InGaPSb (#25) by CHGNet 0.3.0 (machine-learned potential) (remark: doubtful: it relaxed to a cell whose proportions differ from the given one's by over 8%) -> cell volume V 109.5 Å³, number of atoms in the cell 4, volume per atom 27.36 Å³